Simulation summary

According to HSE06, LiCe₂N₃ in Immm has a theoretical VBM–CBM gap of 1.96 eV.

According to HSE06, a randomly substituted solid solution of MgZnSe (Mg content 75%) in P6₃mc has a theoretical VBM–CBM gap of 3.34 eV.

At the PBEsol level, Zr₃Si₂C₂ in P-3m1 shows a modulus of elasticity in shear of 98 GPa and a Young's modulus of 245 GPa.

According to PBEsol+DMFT at 600 K with a fixed double counting, paramagnetic, Fe₁₀AlB₃ in Fm-3m has an energy gap from paramagnetic DMFT of 0.0 eV, a mass enhancement m*/m from DFT+DMFT of 2.85, a DMFT Sommerfeld coefficient C_el/T per formula unit of 292.5 mJ/(mol K²), a maximum instantaneous local moment along a single axis (DMFT) of 2.17 μB and a largest long-lived local moment along one axis in paramagnetic DMFT of 1.35 μB.